First-principles data

DFT-r2SCAN gives AlZnCuCa (space group #160) an E above hull of 45 meV/atom, a cohesive energy of 3.04 eV atom⁻¹, a DOS at E$_{F}$ of 0.38 per eV per atom, an unenhanced Sommerfeld coefficient γ of 3.60 mJ/(mol K²) and a D$_{calc}$ of 4.06 g/cc. DFT-r2SCAN gives ZnNi$_{8}$Si$_{2}$ (space group #71) an E above hull of 48 meV/atom, a cohesive energy of 4.68 eV atom⁻¹, a DOS at E$_{F}$ of 0.55 per eV per atom, an unenhanced Sommerfeld coefficient γ of 14.2 mJ/(mol K²) and a D$_{calc}$ of 8.13 g/cc. DFT-r2SCAN predicts that InAu$_{4}$Sb$_{2}$ (space group #2) has an E above hull of 82 meV/atom, a cohesive energy of 3.05 eV atom⁻¹, a DOS at E$_{F}$ of 0.35 per eV per atom, an unenhanced Sommerfeld coefficient γ of 5.81 mJ/(mol K²), a D$_{calc}$ of 11.88 g/cc and a DFT+SOC formation energy of -0.024 eV atom⁻¹. DFT-r2SCAN gives NbTa$_{2}$B$_{4}$ (space group #71) an E above hull of 0.0 meV/atom, a cohesive energy of 7.57 eV atom⁻¹, a DOS at E$_{F}$ of 0.25 per eV per atom, an unenhanced Sommerfeld coefficient γ of 4.13 mJ/(mol K²), a D$_{calc}$ of 11.41 g/cc and a DFT+SOC formation energy of -0.845 eV atom⁻¹. DFT-r2SCAN gives TiCuKSeS$_{2}$ (space group #11) an E above hull of 1 meV/atom, a cohesive energy of 4.24 eV atom⁻¹, a DOS at E$_{F}$ of 0.08 per eV per atom, an unenhanced Sommerfeld coefficient γ of 1.08 mJ/(mol K²) and a D$_{calc}$ of 3.79 g/cc. r2SCAN+rVV10 predicts that InLa$_{2}$SrN (space group #123) has an E above hull of 23 meV/atom, a cohesive energy of 4.52 eV atom⁻¹, a DOS at E$_{F}$ of 0.47 per eV per atom, an unenhanced Sommerfeld coefficient γ of 5.55 mJ/(mol K²) and a D$_{calc}$ of 6.00 g/cc. DFT-r2SCAN gives La2MgCu (space group P4/mmm) an E above hull of 36 meV/atom, a cohesive energy of 3.48 eV atom⁻¹, a DOS at E$_{F}$ of 1.11 per eV per atom, an unenhanced Sommerfeld coefficient γ of 10.48 mJ/(mol K²) and a D$_{calc}$ of 5.47 g/cc. DFT-r2SCAN predicts that PtRhNi$_{2}$Si$_{2}$ (space group #99) has an E above hull of 0.0 meV/atom, a cohesive energy of 5.66 eV atom⁻¹, a DOS at E$_{F}$ of 0.35 per eV per atom, an unenhanced Sommerfeld coefficient γ of 4.92 mJ/(mol K²), a D$_{calc}$ of 10.59 g/cc and a DFT+SOC formation energy of -0.687 eV atom⁻¹. DFT-r2SCAN predicts that Sc12Co5Sn (space group Immm) has an E above hull of 0.0 meV/atom, a cohesive energy of 4.46 eV atom⁻¹, a DOS at E$_{F}$ of 0.55 per eV per atom, an unenhanced Sommerfeld coefficient γ of 23.6 mJ/(mol K²), a D$_{calc}$ of 4.51 g/cc and a DFT+SOC formation energy of -0.286 eV atom⁻¹. DFT-r2SCAN gives Al$_{4}$PtIr$_{3}$La$_{2}$ (space group #115) an E above hull of 33 meV/atom, a cohesive energy of 5.94 eV atom⁻¹, a DOS at E$_{F}$ of 0.53 per eV per atom, an unenhanced Sommerfeld coefficient γ of 12.6 mJ/(mol K²), a D$_{calc}$ of 10.14 g/cc and a DFT+SOC formation energy of -0.995 eV atom⁻¹. DFT-r2SCAN predicts that tetragonal Ni6ZnIn (space group P4/mmm, no. 123) has an E above hull of 52 meV/atom, a cohesive energy of 4.04 eV atom⁻¹, a DOS at E$_{F}$ of 0.69 per eV per atom, an unenhanced Sommerfeld coefficient γ of 13.04 mJ/(mol K²) and a D$_{calc}$ of 9.33 g/cc. DFT-r2SCAN predicts that Al$_{4}$Au$_{3}$TiY$_{2}$ (space group #115) has an E above hull of 77 meV/atom, a cohesive energy of 4.43 eV atom⁻¹, a DOS at E$_{F}$ of 0.45 per eV per atom, an unenhanced Sommerfeld coefficient γ of 10.7 mJ/(mol K²), a D$_{calc}$ of 7.82 g/cc and a DFT+SOC formation energy of -0.705 eV atom⁻¹. DFT-r2SCAN gives Cu$_{2}$IrBa (space group #160) an E above hull of 71 meV/atom, a cohesive energy of 4.33 eV atom⁻¹, a DOS at E$_{F}$ of 0.42 per eV per atom, an unenhanced Sommerfeld coefficient γ of 3.96 mJ/(mol K²), a D$_{calc}$ of 8.64 g/cc and a DFT+SOC formation energy of -0.083 eV atom⁻¹. DFT-r2SCAN predicts that SmCuPb (space group P63mc) (remark: 4f levels left out) has an E above hull of 26 meV/atom, a DOS at E$_{F}$ of 0.13 per eV per atom, an unenhanced Sommerfeld coefficient γ of 0.90 mJ/(mol K²), a D$_{calc}$ of 10.02 g/cc and a DFT+SOC formation energy of -0.532 eV atom⁻¹. r2SCAN+rVV10 gives L11 AgSbTe$_{2}$ an E above hull of 11 meV/atom, a cohesive energy of 2.84 eV atom⁻¹, a DOS at E$_{F}$ of 0.25 per eV per atom, an unenhanced Sommerfeld coefficient γ of 2.32 mJ/(mol K²), a D$_{calc}$ of 7.24 g/cc and a DFT+SOC formation energy of -0.091 eV atom⁻¹. Measurements on AgSbTe2 (Fm-3m) find a density of 7.12 g/cm³ (X-ray density) and a formation enthalpy of -44.5 kJ/mol, or -0.115 eV/atom (298 K, EMF). DFT-r2SCAN predicts that InIr (space group #12) has an E above hull of 81 meV/atom, a cohesive energy of 4.89 eV atom⁻¹, a DOS at E$_{F}$ of 0.49 per eV per atom, an unenhanced Sommerfeld coefficient γ of 2.30 mJ/(mol K²), a D$_{calc}$ of 14 g/cc and a DFT+SOC formation energy of -0.122 eV atom⁻¹.